Simulation summary

* Co2PdNi [Cmmm]: EAM (force field) unit-cell volume (Z = 2) 97.75 Å³
* FeNi2 [Immm, No. 71]: r2SCAN unit-cell volume 65.70 Å³, number of formula units Z 2
* Ti2Ru3Sb2 [R3m]: r2SCAN unit-cell volume (hexagonal axes, 21 atoms) 352.6 Å³
* Al6PAs3Sb2 [P-4m2, No. 115]: r2SCAN unit-cell volume 294.1 Å³, number of formula units Z 1
* BaAgGa6 [P4/mmm, No. 123]: r2SCAN unit-cell volume (Z = 1) 168.4 Å³
* MgHg2Se3 [Cc, No. 9]: WC unit-cell volume (24 atoms) 689.4 Å³
* CaLa3Fe4C4 [I4mm, No. 107]: HSEsol unit-cell volume (24 atoms) 396.4 Å³
* CuNiCl4 [Cmmm, No. 65]: PBE unit-cell volume 253.7 Å³, number of atoms in the cell 12
* RbKHgSb [P63mc]: PBEsol unit-cell volume (8 atoms) 295.9 Å³
* Cd4SSe2Te [P4mm]: LDA unit-cell volume 182.0 Å³, number of atoms in the cell 8
* C13H15NOS2 [P21, No. 4]: r2SCAN+rVV10 unit-cell volume 613.1 Å³, number of formula units Z 2, volume per atom 9.580 Å³
* TiRhPtIn [I-4m2, No. 119]: PET-OMat-S (machine-learned potential) unit-cell volume 129.9 Å³, number of atoms in the cell 8
* Zr3V2Ga3 [P63/mcm, No. 193]: r2SCAN unit-cell volume 285.6 Å³, number of formula units Z 2
* BaMgAsH [P4/nmm]: SevenNet-0 (machine-learned potential) unit-cell volume 189.6 Å³, number of formula units Z 2, volume per atom 23.70 Å³
* InGaAl4As4P2 [Cm, No. 8]: LDA unit-cell volume (24 atoms) 535.5 Å³
* Nb5O8F7 [C2/m, No. 12]: r2SCAN+rVV10 unit-cell volume (40 atoms) 611.6 Å³, volume per atom 15.29 Å³